{"formula": "BiO2(100)/BaSb2O6(10-11), lattice match 2", "xc": "r2SCAN+rVV10", "work of separation W_sep [J m⁻²]": 0.377, "shortest interatomic distance across the interface [angstrom]": 2.58, "interface dipole barrier [eV]": -0.257}